{"compound": "CoNi₄", "space_group": "I4/mmm", "method": "GGA-PBEsol", "remark": "without LO-TO splitting", "highest phonon wavenumber at q = 0 (without LO–TO splitting) [cm^-1]": 295}